crystal	space group	case	functional	remark	theoretical band gap [eV]	expt.
tetragonal As1 La2 Se1	No. 123	-	LDA (VWN)	-	0.00	-
tetragonal Mn1 Rh2 W1	No. 123	-	DFT-r2SCAN	-	0.00	-
monoclinic Ir4 Ni1 Pt1	No. 6	-	DFT-HSE06	-	0.00	-
monoclinic C1 K2 N2	No. 12	-	DFT-r2SCAN	-	3.87	-
tetragonal Al2 Eu1 Pd1 Pt1	No. 129	-	DFT-r2SCAN	-	0.00	-
rhombohedral Al1 Be1 N1 O1	No. 160	-	DFT-HSE06	-	5.45	-
orthorhombic Ag1 B1 Cd2 S4	No. 31	-	an optimally tuned hybrid with spin-orbit coupling	-	3.04	-
monoclinic F1 O5 V3	No. 7	-	r²SCAN+U	-	0.56	-
monoclinic La1 Ni1 Y1	No. 11	-	DFT-r2SCAN	-	0.00	-
monoclinic Hf1 O8 Si3	No. 12	-	DFT-HSE06	-	5.28	-
monoclinic Br1 C2 N2 Rb1	No. 12	-	DSH	-	9.45	-
tetragonal Au1 Fe1 Y2	No. 123	-	DFT-HSE06	-	0.00	-
monoclinic Cl3 H9 N3 Rh1	No. 11	-	r²SCAN+rVV10	-	2.94	-
BaSiV2O8	P-3m1	-	DFT-HSE06	-	4.47	-
rhombohedral Br8 K1 Rb1 V2	No. 148	-	DFT-HSE06	-	3.22	-
tetragonal Cs1 Li1 Po2 Zn1	No. 119	-	DFT-HSE06	-	1.54	-
cubic Nd1 Pt1 Sb1	No. 216	-	DFT-HSE06	4f levels left out	0.88	-
argyrodite Li6PO5Br	-	(001)-plane biaxial strain: +1.5%, cell clamped out of plane	DD-PBE0	-	8.52	-
rock-salt LaSe	Fm-3m	-	optPBE-vdW	-	0.00	band gap 0 eV (NaCl type, a metal, no gap)
In5N2PAs2	R3m	+2.4% biaxial strain in the (0001) plane	DFT-PBEsol	-	0.00	-
monoclinic Cu1 La2 S6 Sb1	No. 14	-	DFT-HSE06	-	0.36	-
rhombohedral Bi1 Li2 O6 Ta1	No. 146	-	MS1	-	1.81	-
elpasolite Cs2NaYBr6	Fm-3m	+1.6% biaxial strain in the (001) plane	DFT (LDA)	-	4.04	-
monoclinic Ag2 Ge1 Se2 Te2 Zn1	No. 5	in the unit cell of Ag2ZnSiSe2Te2	mBJ	-	0.56	-
triclinic Ag4 O8 Si1 Sn1 Zn2	No. 1	(100)-plane biaxial strain: -2.4%, cell clamped out of plane	DFT-HSE06	-	1.67	-
cristobalite-like GeSe2	No. 122	-	DFT-HSE06	-	2.37	GeSe2 (amorphous): optical gap 2.24 eV (298 K, approximate)
tetragonal As1 O4 Sb1	No. 109	in the unit cell of RuAsO4	HISS	-	2.72	-
LBO (LiB3O5)	-	-	DFT-HSE06	-	8.35	optical gap 8.0 eV (single crystal, absorption edge at 155 nm)
tetragonal Ni1 Pd1 Sn1	No. 131	in the unit cell of CuNiSn	DFT-r2SCAN	-	0.00	-
rhombohedral Cd1 Pb3 S5 Sn1	No. 160	+0.5% strain applied along the [0001] axis	DFT-PBEsol	-	0.19	-
orthorhombic Au1 Br2 Rb3	No. 71	-	GW (G0W0 from HSE06)	-	5.80	-
LiTaF6	R-3	-	DFT-HSE06	-	8.67	-